r²SCAN+rVV10 predicts that K$_2$MnHf$_3$S$_8$ (R3m, rhombohedral) has a unit cell volume (hexagonal axes) of 1101 Å³ and a number of formula units Z of 3.

HSE06 predicts that WPtNi$_2$Al$_4$ (R3m, rhombohedral) has a cell volume V (hexagonal axes, 24 atoms) of 318.9 Å³.

r2SCAN gives CsBaAu$_3$ (Pmmn, orthorhombic) a conventional cell volume of 304.2 Å³ and a number of formula units Z of 2.

PBE gives KHgSb (P6$_3$/mmc, hexagonal) a unit-cell volume of 221.4 Å³ and a number of formula units Z of 2.

r2SCAN predicts that NbGaGe (Cmcm, orthorhombic) has a unit cell volume of 195.6 Å³ and a number of atoms in the cell of 12.

r2SCAN predicts that VSbO$_4$ (C2/c, monoclinic) has a volume of the conventional unit cell of 318.0 Å³ and a number of atoms in the cell of 24.

r²SCAN+D3(BJ) predicts that WMoS4 (Pmmn) has a conventional cell volume of 215.0 Å³ and a number of atoms in the cell of 12.

LDA gives Co2FePd5 (I4/mmm) a cell volume V (16 atoms) of 207.4 Å³ and a volume per atom of 12.96 Å³.